First-principles data

When BaY2O4 (Pnma, no. 62) is calculated with r2SCAN, the pressure derivative of the highest mode frequency is 5.5 cm-1/GPa, the −d ln ω_max/d ln V is 1.18, the minimum mode Grüneisen parameter for frequencies at or above 50 cm-1 is 0.58 and the bulk modulus is 123 GPa.
When a neutral Br vacancy (next to 1 Cd and 2 V) in a sheet of V2CdBr6 (27-atom cell) is calculated with r2SCAN (remark: not the ground state), the thickness t measured between outermost atomic centres is 3.096 Å, the average nearest-neighbor outward relaxation at the defect site is -0.516 Å and the greatest distance moved by any host atom is 1.513 Å.
We ran PET-OMat-S (machine-learned potential) on Fe7Re6 (R-3m) and found that its average volume per atom is 12.4 Å³ per atom.
We ran r2SCAN with spin–orbit coupling on MnCo3N (Pm-3m, no. 221) and found that its spin magnetization μ₀M is 1.87 T.
We ran r2SCAN on Ca3Fe2Ni4 (C2/m, no. 12) and found that its mean Bader charge on calcium atoms is 1.31 e, its mean Bader charge on iron atoms is -0.20 e and its mean Bader charge on nickel atoms is -0.88 e.
When Ge5Te55Se40 glass is calculated with r2SCAN+rVV10 (remark: a learned potential made the glass), the constant-volume specific heat (harmonic approximation, 500 K) is 0.234 J g⁻¹ K⁻¹ and the constant-volume specific heat (harmonic approximation, 600 K) is 0.235 J g⁻¹ K⁻¹.
When NaYP2O7 (P2_1, no. 4) is calculated with r2SCAN, the maximum Pockels coefficient r_max is 1.60 pm/V, the (n³r)_max is 6.33 pm/V and the max. EO figure of merit n³r/ε_r (ε_r parallel to the field) is 0.86 pm/V.
We ran r2SCAN+rVV10 on C6H5AlO6P2 (P2_1/c, no. 14) and found that its bulk modulus −V(∂P/∂V) is 26.5 GPa.
When CaMnO3 (I4/mmm, no. 139) is calculated with r2SCAN+U, the distance to the convex hull is 32 meV/atom and the ρ is 4.60 g/cm³.
When Sr3Hg9TeS11 (P1, no. 1) is calculated with r2SCAN+rVV10, the average volume per atom is 26.1 Å³ per atom.
We ran r2SCAN on crystalline Hf3NbN4 on amorphous Al2O3 with 4.5 O/nm² between them (remark: a learned potential made the glass; this method failed its lab check) and found that its EWF is 4.608 eV.
When Ta4WRu3 (I4/mmm, no. 139) is calculated with r2SCAN, the real dielectric function ε_1(633 nm) is 17 and the imaginary part of the dielectric function at 633 nm is 29.